crystal, symmetry, functional, remark, result
Sr2TiNbO6, Fm-3m, MACE-MPA-0 (machine-learned potential), -, unit cell volume 518.1 Å³; number of formula units Z 4; volume per atom 12.95 Å³
CaYPS, "R3m, no. 160", DFT (PBEsol), -, unit cell volume (hexagonal axes) 269.7 Å³; number of formula units Z 3
AgBiGe2P4, "I-4, no. 82", DFT-LDA, -, unit cell volume 358.1 Å³; number of atoms in the cell 16
CdPb3Se3Te, R3m, DFT-LDA, -, unit cell volume (hexagonal axes) 711.3 Å³; number of formula units Z 3
Fe5GaSi2, I4/mmm, DFT-LDA, -, unit cell volume 164.6 Å³; number of atoms in the cell 16
1T-ZrS2, -, DFT-LDA, -, unit cell volume 62.92 Å³; number of atoms in the cell 3
RbK3Ag2Bi2, "Pm, no. 6", r2SCAN+rVV10, -, unit cell volume 285.5 Å³; number of formula units Z 1
La2YRh4Sn3, "P-4m2, no. 115", DFT (r2SCAN), -, unit cell volume 224.5 Å³; number of atoms in the cell 10
Dy2O2Te, I4/mmm, r2SCAN+rVV10, -, unit cell volume (Z = 2) 187.4 Å³
K6Na3Al3H4F14, "Immm, no. 71", DFT (r2SCAN), -, unit cell volume (Z = 2) 791.4 Å³
Pb3SnSe4, C2/m, DFT (PBEsol), -, unit cell volume (16 atoms) 445.1 Å³; volume per atom 27.82 Å³
GeBiSbSe4, "I-4m2, no. 119", RPBE, -, unit cell volume (Z = 2) 408.9 Å³; volume per atom 29.20 Å³
HfCr4Al3, "P4/mmm, no. 123", DFT (PBEsol), -, unit cell volume (8 atoms) 114.9 Å³
L21 Co2FeSi, -, MACE-MPA-0 (machine-learned potential), -, unit cell volume 177.1 Å³; number of atoms in the cell 16
GeSi5, Imm2, DFT (PBE), -, unit cell volume (12 atoms) 255.7 Å³; volume per atom 21.31 Å³
SrBi2Te4, "R-3m, no. 166", HSE06+D3, -, unit cell volume (hexagonal axes) 713.0 Å³; number of atoms in the cell 21; volume per atom 33.95 Å³
Al2B2P3N, P-6m2, DFT-LDA, -, unit cell volume (8 atoms) 140.1 Å³; volume per atom 17.51 Å³
Y2Fe3Al, "P6_3/mmc, no. 194", DFT (r2SCAN), -, unit cell volume 210.6 Å³; number of formula units Z 2
InAl3C3, "P-6m2, no. 187", DFT (PBEsol), -, unit cell volume (Z = 1) 94.64 Å³
LaYAg4, "Cmmm, no. 65", DFT (r2SCAN), -, unit cell volume (12 atoms) 273.1 Å³
SbAs, "Pnma, no. 62", vdW-DF-cx, -, unit cell volume (Z = 4) 205.9 Å³
Zn3InGaO6, "R3m, no. 160", DFT-LDA, -, "unit cell volume (hexagonal axes, Z = 3) 378.0 Å³; volume per atom 11.45 Å³"
FeRe2O8, "C2/m, no. 12", r2SCAN+rVV10, -, unit cell volume 326.9 Å³; number of formula units Z 2
MnFe2Al2In, "I4/mmm, no. 139", MACE-MPA-0 (machine-learned potential), doubtful: it relaxed to a cell whose proportions differ from the given one's by over 8%, unit cell volume (24 atoms) 336.0 Å³
CuGaSiSe4, "Ama2, no. 40", DFT (r2SCAN), -, unit cell volume (28 atoms) 654.5 Å³
HgBe5S3Se3, P3m1, DFT (r2SCAN), -, unit cell volume (Z = 1) 209.8 Å³; volume per atom 17.48 Å³
MgHfNbC, "P2/m, no. 10", DFT (r2SCAN), -, unit cell volume 135.7 Å³; number of atoms in the cell 8
Hg4MgS4Se, "R3m, no. 160", MACE-MPA-0 (machine-learned potential), -, unit cell volume (hexagonal axes) 814.5 Å³; number of formula units Z 3
La2CuAu, "Amm2, no. 38", BEEF-vdW, -, unit cell volume (8 atoms) 219.5 Å³; volume per atom 27.43 Å³
TiBeB, "P6_3/mmc, no. 194", DFT (r2SCAN), -, unit cell volume (12 atoms) 116.0 Å³
Mg6SnPbNF, "F-43m, no. 216", DFT (r2SCAN), -, unit cell volume 701.5 Å³; number of formula units Z 4
half-Heusler LiMgP, "F-43m, no. 216", hybrid DFT (HSE06), -, unit cell volume 213.7 Å³; number of formula units Z 4